DFT results

We ran PET-OMat-S (machine-learned potential) on HfSi4C5 [Cm] and found that its volume of the conventional unit cell is 233.4 Å³ and its number of atoms in the cell is 20.
When Cu2In2Bi [P3m1] is calculated with PET-OMat-S (machine-learned potential), the volume of the conventional unit cell (10 atoms) is 218.5 Å³ and the volume per atom is 21.85 Å³.
We ran r2SCAN on HfPd6Ge [Cmmm] and found that its volume of the conventional unit cell is 245.9 Å³ and its number of formula units Z is 2.
When KGeSb [R3m] is calculated with PBEsol, the volume of the conventional unit cell (hexagonal axes) is 282.5 Å³, the number of atoms in the cell is 9 and the volume per atom is 31.39 Å³.